Q: What does PBEsol give for a neutral Mn-on-Se antisite in MnNiSe2O8 (space group P-3m1) (36-atom cell) (remark: not the ground state; doubtful: the moment doesn't fit the electron count, so bands are partly filled on this k-mesh)?
A: The theoretical max. energy gap near EF is 0.590 eV and the theoretical occupied-unoccupied gap is 0.000 eV.

Q: What does r²SCAN give for orthorhombic Ca2Rh3Ir2B4 (space group Fmmm)?
A: The formation energy per atom is -0.68 eV atom⁻¹.

Q: What does r²SCAN give for CaPt4P2 (space group P42/mnm)?
A: The theoretical band gap with SOC is 0.00 eV.

Task: estimate the r2SCAN+rVV10 result for C6H9IS3 (space group P-1).
Answer: second-order elastic constant C24 0.3 GPa, second-order elastic constant C25 -1.2 GPa, second-order elastic constant C26 0.4 GPa, second-order elastic constant C34 4.5 GPa, second-order elastic constant C35 0.0 GPa and second-order elastic constant C36 -2.4 GPa